Simulation summary

Calculations on holes in the valence band of sodium calcium sulfate (Na2Ca(SO4)2) in C2/c, No. 15 with HSE06 with spin–orbit coupling (remark: The holes are so heavy that they may hop rather than move in bands, which the calculation assumes) yield a highest power factor over relaxation time (300 K) of 10 ×10¹⁰ W/(m K² s), a highest power factor over relaxation time (600 K) of 11 ×10¹⁰ W/(m K² s) and a highest power factor over relaxation time (900 K) of 9.4 ×10¹⁰ W/(m K² s).
With r²SCAN+D3(BJ), we obtain for C18H16S2 in P21/c, No. 14 (under an applied pressure of 1.5 GPa) a lowest optical phonon at the zone centre (negative if imaginary) of 45.14 cm⁻¹.
Calculations on C10H10Cl4N4Zn in C2/c, No. 15 with HSE yield a computed band gap of 4.69 eV.
With PBE0, we obtain for a defect pair of a Ge-on-La substitution and a Hf-on-La substitution in hexagonal lanthana in P-3m1, No. 164 (remark: the host may rearrange around Ge_La–Hf_La(-2)) a binding energy (positive if they attract) (Ge_La(-3) + Hf_La(+1) → Ge_La–Hf_La(-2)) of 0.82 eV.
Calculations on Cu3Os4O12 in P2/m, No. 10 with r²SCAN+U yield a density of 9.40 g/cm³, an energy above competing phases of 104 meV/atom and a states at Fermi level of 0.27 per eV per atom.
With SevenNet-l3i5 (machine-learned potential), we obtain for Ru3Si4 in C2/m, No. 12 a volume of 14.5 Å³/atom.
Calculations on MgHg2Se3 in P63mc with r²SCAN (remark: doubtful: the gap is so narrow that the bands may be inverted) yield a mean electron effective mass of 0.03 m_e.
Calculations on MgCdSe2 in Cm, No. 8 with r²SCAN and r²SCAN+rVV10 (remark: signs depend on the cell's orientation) yield an electrons' part of the Pockels coefficient (r11) of 2.07 pm/V, an electrons' part of the Pockels coefficient (r42) of -1.67 pm/V, an electrons' part of the Pockels coefficient (r23) of -1.65 pm/V, an electrons' part of the Pockels coefficient (r31) of -1.14 pm/V, an electrons' part of the Pockels coefficient (r53) of -1.14 pm/V and an electrons' part of the Pockels coefficient (r62) of -0.91 pm/V.
Calculations on MnAu3In in P21/m, No. 11 with r²SCAN yield a sizes of spin moments (with spin-orbit coupling, Mn) of 4.22 μB.
With r²SCAN, we obtain for CoZn3 (02-21) in R3, No. 146 a surface energy of 1.24 J/m2.
Calculations on Lu2AuCu in Pmc21, No. 26 with HSEsol yield a volume of 21.1 Å³/atom.
With r²SCAN, we obtain for Mg2IrAg in Fm-3m a states at the Fermi level of 0.33 per eV per atom.
With r²SCAN, we obtain for Pd2In3 in P-3m1 a plasma energy of 5.8 eV, a root mean square Fermi speed of 0.98 ×10⁶ m/s, a states of both spins at Fermi level of 0.27 per eV per atom, an electron phonon coupling lambda of 0.25, a transport electron phonon coupling of 0.25 and a phonon energy below which half of the transport coupling lies of 12 meV.
Calculations on PVO4 in Cmcm, No. 63 with HSE yield a computed band gap of 2.51 eV.
With r²SCAN, we obtain for C11H14BrKN4O2Pt in C2/m, No. 12 a r2SCAN gap without the coupling of 2.99 eV.
Calculations on P-6m2 LiPd(10-11) on P-3m1 SrMg2Sb2(0001) with r²SCAN+rVV10 with HSE06 band edges (remark: this method failed a lab check: a barrier's change between two metals on one substrate) yield an electron barrier of 0.32 eV and a hole barrier of 0.98 eV.
With PET-OMat-S (machine-learned potential), we obtain for LaYBi2 in P4/mmm, No. 123 an elastic constant C44 of 13.63 GPa, a Poisson's ratio (Hill average) of 0.288, a longitudinal speed of sound in a polycrystal of 3.199 km/s, a transverse speed of sound in a polycrystal of 1.746 km/s and an elastic Debye temperature of 178.1 K.
Calculations on a defect pair of an Al-on-Hf substitution and a Ta-on-Hf substitution in hafnia (HfO2) in Pca21, No. 29 with HSE (remark: some electrons of Al_Hf–Ta_Hf(-4) may be the host's own; Al_Hf–Ta_Hf(-4) may not be converged; some electrons of Ta_Hf(-3) may be the host's own) yield a binding energy (positive if they attract) (Al_Hf(-1) + Ta_Hf(-3) → Al_Hf–Ta_Hf(-4)) of -0.15 eV.
With r²SCAN, we obtain for TiNb2 in I4/mmm, No. 139 an interband ε2 (0.5 eV) of 118, an interband ε2 (0.75 eV) of 49, an interband ε2 (1 eV) of 54, an interband ε2 (1.25 eV) of 32, an interband ε2 (1.5 eV) of 21 and an interband ε2 (2 eV) of 16.
With r²SCAN+rVV10, we obtain for BaScMgBi2 in I-4m2, No. 119 a states at the Fermi level of 0.49 per eV per atom.
Calculations on NbSiO4 in P1, No. 1 with r²SCAN yield a largest atomic moment of 0.06 μB, a magnetisation of 0.00 T, a size of the spin polarisation at Fermi level of 74 % and a lead of parallel spins over the best other order of 6 meV per magnetic atom.
Calculations on Pnma IrGe(011) on P3221 SiO2(10-10) with r²SCAN+rVV10 yield a shortest distance across of 1.78 Å.
Calculations on SrZnCl4 in I41/a, No. 88 (at a temperature of 300 K) with r²SCAN+rVV10 yield a frequency below which heat is carried in 100 nm grains (50%) of 46 cm-1 and a frequency below which heat is carried in 100 nm grains (90%) of 132 cm-1.
Calculations on TlMnInBr6 in P-31c, No. 163 with r²SCAN+U+rVV10 yield a field gradient Vzz (Tl) of -3.50 ×10²¹ V/m², a field gradient's asymmetry (Tl) of 0.00, a field gradient Vzz (Mn) of 0.059 ×10²¹ V/m², a field gradient's asymmetry (Mn) of 0.01, a quadrupole coupling size (Mn) of 0.474 MHz and a highest NQR line (Mn) of 0.142 MHz.